Calculated properties

* As2TeSe2 (No. 12), mobile electrons: HSE06 with spin–orbit coupling maximum power factor divided by relaxation time at room temperature with a Seebeck coefficient magnitude of at least 100 μV/K 6.8 ×10¹⁰ W/(m K² s), maximum power factor divided by relaxation time at 600 K with a Seebeck coefficient magnitude of at least 100 μV/K 16 ×10¹⁰ W/(m K² s)